a (100)-oriented monoclinic CoGeS surface (P2_1/c) (top layer Ge, then Co, from the bulk band edges) was studied in r2SCAN meta-GGA, where its surface electron affinity (EA) equals 4.15 eV.